{"compound": "NaAlSiO4", "space_group": "Pca21", "system": "Al on Si's site, site 4a at 0.22 0.05 0.37", "method": "r²SCAN with HSE06 band edges", "zero-phonon line (ZPL) for electron capture at q = 0 [eV]": 4.74}
{"compound": "barium telluride", "space_group": "P63/mmc", "system": "substitutional O on the Te site (O_Te)", "method": "r²SCAN+rVV10 with HSE06 band edges", "zero-phonon line (ZPL) for electron capture at q = +2 [eV]": 1.37, "E_rel (e⁻ capture at q = +2) [eV]": 0.69, "average phonon energy for electron capture in charge state +2 [meV]": 11, "lower bound on the HR factor for electron capture at charge +2": 63.3, "classical barrier for nonradiative electron capture in the +2 charge state [eV]": 0.17, "photoluminescence peak energy for radiative recombination of a conduction-band electron with the defect in charge state +2 [eV]": 0.68}
{"compound": "SnPbTe2", "space_group": "R-3m", "system": "Te monovacancy (V_Te)", "method": "r²SCAN+rVV10 with HSE06 band edges", "remark": "further charges may be stable", "zero-phonon line (ZPL) for electron capture at q = +1 [eV]": 0.35, "E_rel (e⁻ capture at q = +1) [eV]": 0.27, "average phonon energy for electron capture in charge state +1 [meV]": 8, "lower bound on the HR factor for electron capture at charge +1": 32.6, "classical barrier for nonradiative electron capture in the +1 charge state [eV]": 0.01}
{"compound": "hexagonal La2O3", "space_group": "P-3m1", "system": "Pt on La's site", "method": "r²SCAN with HSE06 band edges", "remark": "further charges may be stable", "zero-phonon line (ZPL) for electron capture at q = +1 [eV]": 3.39, "E_rel (e⁻ capture at q = +1) [eV]": 2.60, "average phonon energy for electron capture in charge state +1 [meV]": 33, "classical barrier for nonradiative electron capture in the +1 charge state [eV]": 0.06}
{"compound": "CsSbH2Cl8", "space_group": "P-1", "system": "substitutional Mo on the Sb site (Mo_Sb)", "method": "r²SCAN+rVV10 with HSE06 band edges", "zero-phonon line (ZPL) for electron capture at q = +1 [eV]": 2.11, "E_rel (e⁻ capture at q = +1) [eV]": 0.43, "average phonon energy for electron capture in charge state +1 [meV]": 57, "lower bound on the HR factor for electron capture at charge +1": 7.5, "classical barrier for nonradiative electron capture in the +1 charge state [eV]": 1.64, "photoluminescence peak energy for radiative recombination of a conduction-band electron with the defect in charge state +1 [eV]": 1.68}
{"compound": "In2SrSe4", "space_group": "Fddd", "system": "substitutional Li on the Sr site (Li_Sr), site 16f at 0.12 0.37 0.12", "method": "r²SCAN+rVV10 with HSE06 band edges", "remark": "further charges may be stable", "zero-phonon line (ZPL) for electron capture at q = 0 [eV]": 2.03, "E_rel (e⁻ capture at q = 0) [eV]": 0.40, "average phonon energy for electron capture in charge state 0 [meV]": 17, "lower bound on the HR factor for electron capture at charge 0": 22.8, "classical barrier for nonradiative electron capture in the 0 charge state [eV]": 1.68, "photoluminescence peak energy for radiative recombination of a conduction-band electron with the defect in charge state 0 [eV]": 1.63}
{"compound": "Ga2MgSiN4", "space_group": "I-42m", "system": "substitutional Li on the Mg site (Li_Mg)", "method": "r²SCAN with HSE06 band edges", "remark": "further charges may be stable", "zero-phonon line (ZPL) for electron capture at q = 0 [eV]": 3.15, "E_rel (e⁻ capture at q = 0) [eV]": 0.77, "average phonon energy for electron capture in charge state 0 [meV]": 69, "lower bound on the HR factor for electron capture at charge 0": 11.2, "classical barrier for nonradiative electron capture in the 0 charge state [eV]": 1.82, "photoluminescence peak energy for radiative recombination of a conduction-band electron with the defect in charge state 0 [eV]": 2.37}
{"compound": "zinc-blende CdS", "space_group": "F-43m", "system": "Co on Cd's site", "method": "r²SCAN with HSE06 band edges", "zero-phonon line (ZPL) for electron capture at q = +1 [eV]": 1.86, "E_rel (e⁻ capture at q = +1) [eV]": 0.27, "average phonon energy for electron capture in charge state +1 [meV]": 32, "lower bound on the HR factor for electron capture at charge +1": 8.2, "classical barrier for nonradiative electron capture in the +1 charge state [eV]": 2.41, "photoluminescence peak energy for radiative recombination of a conduction-band electron with the defect in charge state +1 [eV]": 1.60}
{"compound": "ordered Ge0.3125Si0.6875", "space_group": "P1", "system": "H interstitial (H_i)", "method": "r²SCAN with HSE06 band edges", "no-phonon line energy for hole trapping by the defect in charge state 0 [eV]": 0.76, "reorganisation energy λ for hole capture by a centre of charge 0 [eV]": 0.03, "emission peak energy for radiative hole capture in charge state 0 [eV]": 0.73, "FWHM at 300 K of the luminescence from hole capture by a centre of charge 0 [eV]": 0.09}
{"compound": "aluminium vanadate", "space_group": "C2/m", "system": "substitutional Si on the Al site (Si_Al)", "method": "r²SCAN with HSE06 band edges", "remark": "further charges may be stable", "no-phonon line energy for hole trapping by the defect in charge state 0 [eV]": 3.01, "reorganisation energy λ for hole capture by a centre of charge 0 [eV]": 0.73, "mean phonon energy ħω for hole capture at q = 0 [meV]": 92, "Huang–Rhys factor (lower bound) for hole capture in the 0 charge state": 7.9, "classical NMP hole-capture barrier (initial charge state 0) [eV]": 1.80, "emission peak energy for radiative hole capture in charge state 0 [eV]": 2.29}
{"compound": "ordered LiTa0.125Nb0.875O3", "space_group": "R3", "system": "substitutional W on the Ta site (W_Ta)", "method": "HSE06 hybrid DFT", "no-phonon line energy for hole trapping by the defect in charge state 0 [eV]": 4.17, "reorganisation energy λ for hole capture by a centre of charge 0 [eV]": 1.01, "mean phonon energy ħω for hole capture at q = 0 [meV]": 86, "Huang–Rhys factor (lower bound) for hole capture in the 0 charge state": 11.7, "classical NMP hole-capture barrier (initial charge state 0) [eV]": 2.47, "emission peak energy for radiative hole capture in charge state 0 [eV]": 3.16}
{"compound": "SnSrTeO6", "space_group": "P312", "system": "Sn monovacancy (V_Sn)", "method": "r²SCAN with HSE06 band edges", "no-phonon line energy for hole trapping by the defect in charge state -1 [eV]": 2.62, "reorganisation energy λ for hole capture by a centre of charge -1 [eV]": 1.56, "emission peak energy for radiative hole capture in charge state -1 [eV]": 1.06, "FWHM at 300 K of the luminescence from hole capture by a centre of charge -1 [eV]": 0.70}